Simulation summary

Measurements on LiMnO2 (Pmmn) find a density of 4.2 g/cm³ (orthorhombic). According to r2SCAN+U, lithium manganese dioxide (LiMnO2) (#59) has a formation energy relative to the convex hull of 10 meV/atom and a density of 4.23 g cm⁻³. At the HSE06 hybrid DFT level, interstitial H in BaTb2S4 (Pnma) (remark: 4f levels left out) shows a transition level (+1/-1) above Ev of 1.95 eV and a transition level (+1/-1) below Ec of 0.63 eV.